compound, symmetry, method, remark, result
Nb2SrLi2O7, "I4/mmm, No. 139", WC, -, hole mass (harmonic mean over directions) 1.553 m_e
P-6m2 WC(10-10) on P-62m CaAgP(10-10), -, r²SCAN+rVV10, this method failed a lab check: work of separation, work of separation 2.43 J/m²
SnEu2LaN, "P4/mmm, No. 123", r²SCAN+rVV10, -, permittivity at 633 nm (ε1) 6.8; permittivity at 633 nm (ε2) 13
Im-3m Li(100) on I41/amd MoB(001), -, r²SCAN+rVV10, -, work of separation 2.06 J/m²; shortest distance across 2.23 Å; contact potential -1.62 eV